PdIr₃ (I4/mmm) by r²SCAN => states at Fermi level with spin-orbit coupling 1.14 per eV per atom
InAu₂Pd₅ (I4/mmm) by r²SCAN => states at Fermi level with spin-orbit coupling 0.50 per eV per atom
Ir₃Rh₂Sr (P6/mmm) by r²SCAN => states at Fermi level with spin-orbit coupling 1.23 per eV per atom
SnIn₈Mg₂ (C2/m) by r²SCAN => states at Fermi level with spin-orbit coupling 0.43 per eV per atom
In3SbTe2 (Immm) by r2SCAN+rVV10 => states at Fermi level with spin-orbit coupling 0.27 per eV per atom
MnMo₂Ta₃ (Cmmm) by r²SCAN => states at Fermi level with spin-orbit coupling 0.57 per eV per atom
NiPt3Ge2 (Ibam) by r²SCAN => states at Fermi level with spin-orbit coupling 0.18 per eV per atom
Sn₂InZr (P4/mmm) by r²SCAN => states at Fermi level with spin-orbit coupling 0.52 per eV per atom